Within PBEsol, Pb3HfTi2O9 in Cmmm is found to have a cell volume V (Z = 2) of 381.0 Å³.
Li2PbGeS4 in I-42m was studied in r2SCAN+rVV10, where its unit cell volume (16 atoms) equals 329.3 Å³.
Within PBEsol, V2Fe3Al in P4/mmm is found to have a volume of the conventional unit cell (Z = 1) of 68.06 Å³ and a volume per atom of 11.34 Å³.
RuRh2Co2 in I4/mmm was studied in PBE, where its unit cell volume (Z = 2) equals 129.4 Å³.
CuGaC4N4 in P-43m was studied in MACE-MPA-0 (machine-learned potential), where its unit cell volume equals 203.2 Å³, its number of atoms in the cell equals 10 and its volume per atom equals 20.32 Å³.
Within r²SCAN, α-Bi2O2(SeO3) in Aem2 is found to have a unit cell volume (Z = 8) of 1036 Å³.
Within r²SCAN, PdP2 in C2/c is found to have a unit-cell volume (12 atoms) of 202.0 Å³.
Co2Ni2Cu in R-3m was studied in PET-OMat-S (machine-learned potential), where its volume of the unit cell (hexagonal axes, 15 atoms) equals 165.1 Å³ and its volume per atom equals 11.01 Å³.
Within MACE-MPA-0 (machine-learned potential), La3Al15Ge5O37 in Cc is found to have a conventional cell volume of 2561 Å³ and a number of formula units Z of 4.
RbLiCu2Cl4 in I222 was studied in r2SCAN+rVV10, where its unit cell volume equals 386.7 Å³ and its number of formula units Z equals 2.
Within MACE-MPA-0 (machine-learned potential), ScFe6Ge6 in P6/mmm (remark: not the ground state) is found to have a unit cell volume (Z = 1) of 179.5 Å³.
ScGaN2 in R-3m was studied in PBEsol, where its conventional cell volume (hexagonal axes) equals 123.2 Å³ and its number of formula units Z equals 3.
Within r²SCAN, Cu3Ge in Pm-3m is found to have a volume of the unit cell of 49.71 Å³, a number of atoms in the cell of 4 and a volume per atom of 12.43 Å³.
Li2NiCuH6 in Fm-3m was studied in r²SCAN, where its conventional cell volume (40 atoms) equals 283.2 Å³.
Within r2SCAN+U, CaLaMnNbO6 in Pc is found to have a unit-cell volume of 256.4 Å³, a number of formula units Z of 2 and a volume per atom of 12.82 Å³.
Within HSE06, SrMgHfPt2 in I-4m2 is found to have a conventional cell volume (Z = 2) of 226.0 Å³.
Within r²SCAN, Au2Zn in I4/mmm is found to have a conventional cell volume of 97.50 Å³ and a number of atoms in the cell of 6.
Within PBE, CaCo2Ga3 in Cmcm is found to have a volume of the unit cell of 396.7 Å³ and a number of atoms in the cell of 24.
Within PBEsol, tetragonal YNbO4 in I4_1/a is found to have a unit cell volume of 290.7 Å³ and a number of atoms in the cell of 24.
Within r²SCAN, Nb3HfO8 in Pmmm is found to have a volume of the unit cell of 143.9 Å³ and a number of atoms in the cell of 12.
W2Se3I2Br2 in P1 was studied in r2SCAN+rVV10, where its volume of the conventional unit cell equals 546.2 Å³, its number of atoms in the cell equals 18 and its volume per atom equals 30.35 Å³.
Within PET-MAD-S 1.6 (machine-learned potential), Sr2HfSnO6 in P4/mmm is found to have a cell volume (Z = 1) of 136.7 Å³.
AgNCO in Cmcm was studied in LDA (remark: doubtful: it relaxed to a cell whose proportions differ from the given one's by over 8%), where its unit cell volume (16 atoms) equals 210.0 Å³.
Within r²SCAN, Nb5N4 in I4/mmm is found to have a volume of the unit cell of 656.1 Å³ and a number of atoms in the cell of 54.
Within PET-OMat-S (machine-learned potential), Zr3CN in R3m is found to have a unit cell volume (hexagonal axes) of 227.4 Å³ and a number of atoms in the cell of 15.
Within PBEsol, ZrTiO4 in I-4m2 is found to have a volume of the conventional unit cell (12 atoms) of 153.0 Å³.
Within PBEsol, RbKAl2H8 in Cmmm is found to have a unit cell volume of 282.1 Å³ and a number of formula units Z of 2.
VSn3SSe7 in P3m1 was studied in rVV10, where its volume of the unit cell (Z = 1) equals 301.1 Å³.
Sc2AuAl in P4/mmm was studied in HSE06, where its cell volume equals 78.34 Å³ and its number of formula units Z equals 1.
Within MACE-MPA-0 (machine-learned potential), ScBiO3 in P6_3/mmc is found to have a cell volume V of 154.8 Å³, a number of atoms in the cell of 10 and a volume per atom of 15.48 Å³.
Within r²SCAN, TmZrSb in I4/mmm is found to have a conventional cell volume of 296.2 Å³ and a number of atoms in the cell of 12.
Within PBEsol, D022 NbAl3 in I4/mmm is found to have a unit cell volume (8 atoms) of 125.2 Å³.